First-principles data

r2SCAN meta-GGA run on PtPdSi (space group P4/nmm) finished: average DOS within approximately ±0.4 eV of the Fermi level = 0.166 states/eV per atom, ω_max(Γ) of the simulation cell = 469.8 cm^-1
SCAN run on W6Si3C2N (space group P2), (001)-plane biaxial strain: +0.5% finished: average DOS within approximately ±0.4 eV of the Fermi level = 0.431 states/eV per atom
DFT (PBEsol) run on lanthanum chromate(V) (space group I41/a), NM calculation finished: average DOS within approximately ±0.4 eV of the Fermi level = 0.756 states/eV per atom, energy relative to the FM-initialized state = 171.4 meV per Cr atom
DFT (PBEsol) run on ScZr5N6 (space group C2/m), C_N center (site 1 of 2), 1 of 18 replaced finished: average DOS within approximately ±0.4 eV of the Fermi level = 0.289 states/eV per atom
DFT (PBEsol) run on MnFeSn (space group Pnma) finished: average DOS within approximately ±0.4 eV of the Fermi level = 0.782 states/eV per atom, spin polarisation near the Fermi level = -36.33 %, largest atomic spin magnetic moment = 2.747 μB
HSE12 run on AuAg8In3 (space group P3m1), neutral In_Au center, 48-atom simulation cell (remark: doubtful) finished: average DOS within approximately ±0.4 eV of the Fermi level = 0.197 states/eV per atom
r2SCAN meta-GGA run on Zr4WGe3 (space group I4/mcm) finished: average DOS within approximately ±0.4 eV of the Fermi level = 0.528 states/eV per atom
DFT-LDA run on RuPt (space group Pmma) finished: average DOS within approximately ±0.4 eV of the Fermi level = 1.489 states/eV per atom
MGGAC run on Nb2TaVSi4Sb4 (space group I4mm) finished: average DOS within approximately ±0.4 eV of the Fermi level = 0.214 states/eV per atom
rSCAN run on Sr3PdSn3Bi2 (space group P31m) finished: average DOS within approximately ±0.4 eV of the Fermi level = 0.453 states/eV per atom
TM run on PdCuAl2 (space group P4/mmm) finished: average DOS within approximately ±0.4 eV of the Fermi level = 0.207 states/eV per atom
HSE06 hybrid DFT run on AgIn6Au5Sn3 (space group P1), Bi_In center (site 1 of 6), 1 of 12 replaced finished: average DOS within approximately ±0.4 eV of the Fermi level = 0.313 states/eV per atom